DFT results

Q: What does r2SCAN+rVV10 give for the (110) surface of Pb3SnTe4 (P4/mmm) (ending in Pb3SnTe4 over Pb3SnTe4)?
A: The surface energy σ is 0.34 J/m^2.

Q: What does r2SCAN meta-GGA give for Co2Pt3Cu (P4/mmm)?
A: The B0 is 227 GPa.